r2SCAN meta-GGA predicts that Ba1 N2 Si1 [Pnma] has a unit cell volume (16 atoms) of 235.8 Å³. rVV10 predicts that C$_{10}$H$_8$Br$_2$F$_2$Sb$_2$Pd [P$\bar{1}$] has a unit cell volume of 332.0 Å³ and a number of atoms in the cell of 25. DFT-LDA predicts that Ge1 Si1 Sn2 [Pmm2] has a unit cell volume of 105.7 Å³ and a number of formula units Z of 1. PET-OMat-S (machine-learned potential) gives Cu2GaAl3 [Pmmm] a conventional cell volume of 98.49 Å³ and a number of formula units Z of 1. r2SCAN+D4 predicts that As1 F5 N4 S4 [P2$_1$/m] has a unit cell volume (28 atoms) of 438.2 Å³ and a volume per atom of 15.65 Å³. r2SCAN+D3(BJ) predicts that Al1 Ga1 Te3 [R32] has a unit cell volume (hexagonal axes, 30 atoms) of 805.6 Å³. r2SCAN meta-GGA predicts that CoSb [P6/mmm] has a cell volume of 101.9 Å³ and a number of atoms in the cell of 6. HSE06 hybrid DFT gives Cd8 S1 Se4 Te3 [Cm] a unit cell volume of 986.3 Å³ and a number of atoms in the cell of 32.